Calculated properties

formula & symmetry & case & functional & result \\
\hline
GaAuY & Imm2, no. 44 & - & DFT-r2SCAN & ħω_p 3.97 eV; RMS Fermi velocity 6.46 ×10⁵ m/s; ρ·λ 21.4 ×10⁻¹⁶ Ω m²; minimum unscreened plasma frequency 3.76 eV; largest principal plasma frequency 4.15 eV; product of bulk resistivity and mean free path (ρ$_{0λ}$) along the optimal axis 16.2 ×10⁻¹⁶ Ω m² \\
GaZn$_2$Pd$_4$Ca & R$\bar{3}$m, no. 166 & - & DFT-r2SCAN & ħω_p 5.86 eV; RMS Fermi velocity 7.21 ×10⁵ m/s; ρ·λ 11.2 ×10⁻¹⁶ Ω m²; minimum unscreened plasma frequency 4.87 eV; largest principal plasma frequency 6.29 eV; product of bulk resistivity and mean free path (ρ$_{0λ}$) along the optimal axis 9.50 ×10⁻¹⁶ Ω m² \\
Cr$_3$NbC$_2$N$_2$ & C2/m, no. 12 & - & DFT-r2SCAN & atomic volume 8.9 Å³/atom \\
YbH2P2O7 & C2/c & - & DFT-HSE06 & theoretical smallest valence-to-conduction band separation at the same k-point 2.43 eV; theoretical band gap including spin-orbit coupling 1.80 eV; theoretical direct band gap with SOC 1.80 eV \\
PtIrGe$_4$ & I4$_1$/amd, no. 141 & - & DFT-r2SCAN & formation energy per atom -0.28 eV atom⁻¹ \\
Al$_3$ZnSc$_2$ & R$\bar{3}$m, no. 166 & biaxially strained by +1.5% in the (0001) plane & PET-OMat-S (machine-learned potential) & atomic volume 18.2 Å³/atom \\
potassium hexahydroxyplumbate (K$_2$Pb(OH)$_6$) & R$\bar{3}$, no. 148 & (0001) slab, top layer 3 H, then 3 O & DFT-r2SCAN & surface energy 0.22 J/m^2 \\
Co$_2$Mg$_{11}$ & I$\bar{4}$3m, no. 217 & - & DFT-r2SCAN & electron count per formula unit in the interstitial region 0.32 \\
Li3Ti3Ta5Ir8Si8 & Pmm2 & - & DFT-r2SCAN & theoretical E$_{gap}$ 0.93 eV \\
InRuNiSc & F$\bar{4}$3m, no. 216 & - & DFT-r2SCAN & bulk modulus K 151 GPa \\
hexagonal perovskite Nb$_4$Ba$_5$O$_{15}$ & - & - & DFT-r2SCAN & highest lattice vibrational frequency 855 1/cm; highest zone-center longitudinal optical phonon frequency 855 1/cm; average phonon frequency 309 1/cm; Debye temp. (from avg. phonon frequency) 593 K; widest phononic band gap 39 1/cm; ZPE 57.5 meV per atom \\
Rh$_6$TaSc$_5$ & Cmmm, no. 65 & - & DFT-r2SCAN & bulk modulus K 154 GPa \\